DFT results

AcNiIrGa2 (space group P4/nmm) was studied in LDA, where its unit cell volume (10 atoms) equals 179.1 Å³.
HgZnS2 (space group Cm) was studied in PBE, where its volume of the unit cell equals 559.5 Å³ and its number of formula units Z equals 6.
AlGaN₄ScY (space group P2/m, #10) was studied in PET-OMAD-S (machine-learned potential), where its unit cell volume equals 90.08 Å³ and its number of formula units Z equals 1.
Al₃Ge₂NiY₃ (space group P6̄2m, #189) was studied in r2SCAN, where its unit-cell volume (Z = 1) equals 173.4 Å³.
3R delafossite CuO₂Y was studied in r2SCAN, where its volume of the conventional unit cell (hexagonal axes, 12 atoms) equals 183.7 Å³.
Within PBEsol, zinc-blende cadmium(II) selenide is found to have a cell volume V (8 atoms) of 225.9 Å³.
rubidium bisulfide (space group I4/m, #87) was studied in PBEsol, where its cell volume equals 520.6 Å³, its number of atoms in the cell equals 24 and its volume per atom equals 21.69 Å³.
Li₂O₆TaV (space group R3, #146) was studied in MACE-MPA-0+D3(BJ) (machine-learned potential), where its conventional cell volume (hexagonal axes, 30 atoms) equals 318.6 Å³.
Within r²SCAN+U, Mn₂MoO₆ (space group P1̄, #2) is found to have a cell volume (Z = 2) of 201.1 Å³.
Within r2SCAN, In₅N₆Nb₄Zr₅ (space group P3m1, #156) is found to have a unit cell volume (Z = 1) of 314.0 Å³.
Within HSEsol, Au₄Nb (space group I4/m, #87) is found to have a unit-cell volume (Z = 2) of 168.2 Å³.
LuHgSn (space group F-43m) was studied in LDA, where its cell volume (Z = 4) equals 300.2 Å³.